Within PET-OMAD-S (machine-learned potential), tetragonal Na2HfCl4Br2 (I4/m) is found to have a unit-cell volume (Z = 2) of 506.4 Å³ and a volume per atom of 28.13 Å³.

cubic MgTi2Sn (Fm-3m) was studied in r2SCAN, where its unit-cell volume (Z = 4) equals 295.5 Å³ and its volume per atom equals 18.47 Å³.

tetragonal TiRhCu2 (P4/nmm) was studied in HSE06, where its unit-cell volume (Z = 2) equals 107.9 Å³.

Within PBEsol, ScYGaN3 (P3m1) is found to have a unit-cell volume of 69.60 Å³ and a number of atoms in the cell of 6.

monoclinic cadmium orthoarsenate (C2/m) was studied in r2SCAN, where its unit-cell volume (Z = 2) equals 366.9 Å³.

Within PBE, hexagonal rhenium diboride (P6_3/mmc) is found to have a unit-cell volume (Z = 2) of 55.02 Å³ and a volume per atom of 9.170 Å³.

Within PET-OMAD-S (machine-learned potential), tetragonal InAlP2 (P-4m2) is found to have a unit-cell volume (4 atoms) of 91.04 Å³.

Within GFN1-xTB (tight binding), In5NAs4 (R3m) is found to have a unit-cell volume (hexagonal axes) of 759.5 Å³ and a number of atoms in the cell of 30.

HfW3Mo2N6 (P-3m1) was studied in RPBE, where its unit-cell volume (Z = 1) equals 127.0 Å³.

Within r²SCAN+rVV10, cubic cesium europium trichloride is found to have a unit-cell volume of 173.8 Å³, a number of atoms in the cell of 5 and a volume per atom of 34.76 Å³.

tetragonal TiRu4 (I4/m) was studied in PET-MAD-S 1.6 (machine-learned potential), where its unit-cell volume equals 139.9 Å³ and its number of atoms in the cell equals 10.

monoclinic MgAl2GeO6 (C2/c) was studied in r2SCAN, where its unit-cell volume (40 atoms) equals 446.4 Å³.

tetragonal La4YGa5 (P4/mmm) was studied in r²SCAN+SOC, where its unit-cell volume (Z = 1) equals 259.4 Å³.

Within PBEsol, Ge7Si (P3m1) is found to have a unit-cell volume of 178.8 Å³ and a number of atoms in the cell of 8.

rhombohedral manganic chloride (R3) was studied in r²SCAN+rVV10, where its unit-cell volume (hexagonal axes) equals 547.0 Å³ and its number of formula units Z equals 6.

Within MACE-MPA-0 (machine-learned potential), cubic LiRhNiBi (F-43m) is found to have a unit-cell volume of 249.8 Å³ and a number of atoms in the cell of 16.